Computed values

AlTa2O6 (P42/mnm) / r²SCAN, with HSE06's ε∞ / highest Γ-point phonon frequency including LO–TO splitting: 845 cm^-1
Sc4ZrAl (Cmmm) / r2SCAN meta-GGA / calculated Eg: 0.0 eV
Ir8Cu (I4/mmm) / r2SCAN meta-GGA / DOS at EF with SOC: 1.04 per eV per atom / binding energy per atom relative to free atoms (SOC included): 6.04 eV atom⁻¹
Ni15CuSi24 (P3m1) / r2SCAN meta-GGA / ΔHf: -0.4 eV atom⁻¹
PtAg2Cu4 (11-20) surface (R3m), 5.4 Å film / DFT (PBEsol) / surface formation energy: 1.6 J/m²
SrCaAu2Ga2 (P-3m1), -0.75% uniaxial strain along [1-100] / r2SCAN meta-GGA / DOS near EF (about ±0.2 eV): 0.507 states/eV per atom / energy difference ΔE with respect to the unstrained lattice: 0.519 meV atom⁻¹ / longitudinal stress in uniaxial tension (+) or compression (−): -0.786 GPa
Sr2Ga2Al3 (C2/m) / r2SCAN meta-GGA / Sr-site Vzz: 1.02 ×10²¹ V/m² / η of the EFG at Sr: 0.90 / magnitude of e²qQ/h at the Sr site: 7.55 MHz / frequency of the uppermost Sr NQR line: 1.17 MHz / Ga-site Vzz: 8.26 ×10²¹ V/m² / η of the EFG at Ga: 0.04
YPS4 (P-1) / r²SCAN+rVV10 / ΔHf: -1.2 eV atom⁻¹